LC-ωPBE run on Lu4S4TeSe [C2/m, #12] (remark: doubtful: it includes the strain energy of another functional's geometry) finished: ΔE_mix vs. Immm Lu2S2Se and Immm Lu2S2Te = 13.03 meV/atom
r²SCAN run on Sr3Ca3CoCu2Al3 [Cm, #8] finished: unit cell dimension a = 7.434 Å, lattice parameter b = 12.85 Å, unit-cell parameter c = 8.141 Å, D_calc = 2.912 g cm⁻³, average nearest-neighbor distance ⟨d_NN⟩ = 2.800 Å, β (conventional cell) = 107.6 deg
r²SCAN run on distrontium stannate [Cmce, #64], neutral O-site vacancy, 8e site (0.25, 0.48, 0.25), under O-rich conditions finished: formation enthalpy = 4.75 eV
r²SCAN run on WRh3(10-10) [P6_3/mmc, #194], top layer 2 Rh, then WRh finished: surface energy γ = 2.60 J m-2
r2SCAN+rVV10 run on GeAsP [P2_1, #4], at T = 600 K finished: median velocity of phonons carrying heat along the best-conducting direction = 2.1 km s⁻¹, median τ_ph (heat carriers, highest-κ direction) = 27 ps
r2SCAN with spin–orbit coupling run on chalcopyrite cadmium silicon diphosphide finished: S_a (undoped, 900 K) = -412 uV/K, S_c (undoped, 900 K) = -187 uV/K
HSE run on CsRb2Au3P2 [R-3m] finished: calculated energy band gap = 1.81 eV
r²SCAN run on Ca2ScRh4As3 [P-4m2, #115] finished: plasma frequency = 2.66 eV, Fermi velocity v_F (rms) = 3.33 ×10⁵ m/s, product of resistivity and mean free path = 24.4 ×10⁻¹⁶ Ω m², ħω_p,min = 2.53 eV, maximum plasma energy ħω_p = 2.91 eV, figure of merit ρλ along the optimal transport axis = 22.1 ×10⁻¹⁶ Ω m²
r²SCAN run on CaNbPd6 [P4/mmm, #123] finished: imaginary dielectric function ε_2 (interband only) at 0.5 eV = 14, imaginary dielectric function ε_2 (interband only) at 0.75 eV = 10, imaginary dielectric function ε_2 (interband only) at 1 eV = 25, imaginary dielectric function ε_2 (interband only) at 1.25 eV = 27, imaginary dielectric function ε_2 (interband only) at 1.5 eV = 37, imaginary dielectric function ε_2 (interband only) at 2 eV = 34
ωB97X run on ditin trioxide [R-3, #148] finished: calculated energy band gap = 7.33 eV
r2SCAN+rVV10 run on Ca2AsBr [C2/c] finished: formation enthalpy = -1.81 eV atom⁻¹
HSE06 with spin–orbit coupling run on ordered Sr0.2Ca0.8Te [I4/mmm, #139], hole carriers finished: thermopower S with 1e+18 carriers/cm³ at 900 K = 589 uV/K, thermopower S with 1e+19 carriers/cm³ at 900 K = 392 uV/K, thermopower S with 1e+20 carriers/cm³ at 900 K = 202 uV/K, thermopower S with 1e+21 carriers/cm³ at 900 K = 69 uV/K
r2SCAN+rVV10 run on Rb3AsSe4 [Pnma] (remark: without LO-TO splitting) finished: maximum zone-center phonon frequency (no LO-TO splitting) = 301 cm^-1
r²SCAN run on Sr5Cd4In [P4/mmm, #123] finished: bandwidth of hyperbolic dispersion = 0.00 eV, ⟨ε_2^inter⟩ (800–2500 nm) = 21
r2SCAN+rVV10 run on bcc Na(110)/tetragonal GeO2(110) finished: shortest interfacial contact distance = 2.22 Å, interfacial dipole energy = -3.89 eV
r²SCAN run on Mg2AuGa [Fm-3m] finished: reflectivity at 450 nm = 88 %, reflectivity at 550 nm = 91 %, reflectivity at 633 nm = 91 %, reflectivity at 650 nm = 92 %
r²SCAN run on La2In3 [P4/mbm, #127] finished: average atomic basin volume of lanthanum from Bader analysis = 26.6 Å³, average atomic basin volume of indium from Bader analysis = 32.8 Å³
r²SCAN run on Sr2UTiS6 [C2/m, #12] finished: magnitude of the U spin magnetic moment with spin-orbit coupling = 1.34 μB, magnitude of the Ti spin magnetic moment with spin-orbit coupling = 0.51 μB, total spin magnetization with SOC = 1.91 μB per formula unit
r²SCAN run on Co2Al2S5 [C2, #5] (remark: the magnetic order is undecided) finished: net spin moment = 0.33 μB per atom
r²SCAN run on Mg2AgSn [P4/mmm] finished: C11 = 76.7 GPa, C12 = 46.8 GPa, C13 = 51.3 GPa, C33 = 59.0 GPa, C44 = 12.3 GPa, C66 = 21.3 GPa
r2SCAN+rVV10 run on C6H3Cl3O [P2_1/c, #14] finished: n(C 2p) per atom summed over filled states = 2.6, mean energy of the filled carbon 2p states measured from the valence band edge = -5.29 eV, n(H 1s) per atom summed over filled states = 0.6, mean energy of the filled hydrogen 1s states measured from the valence band edge = -6.56 eV, n(O 2p) per atom summed over filled states = 4.6, mean energy of the filled oxygen 2p states measured from the valence band edge = -5.41 eV
r²SCAN run on Np3ZrP4 [Cmmm, #65] finished: total spin magnetization with SOC = 10.86 μB per formula unit
G0W0@r2SCAN run on Pt2Au4Zn [I4/mmm, #139] finished: τ_e at 2 eV (G₀W₀) = 12.7 fs, G₀W₀ IMFP for 2 eV electrons = 15.8 nm, G₀W₀ IMFP for 5 eV electrons = 3.2 nm, hot-hole lifetime at 2 eV (G0W0) = 8.5 fs, hole λ_inel (2 eV, G₀W₀) = 2.4 nm
r²SCAN run on Nb2CrRh [P4/mmm, #123] finished: reflectivity at 450 nm = 55 %, reflectivity at 550 nm = 61 %, reflectivity at 633 nm = 65 %, reflectivity at 650 nm = 64 %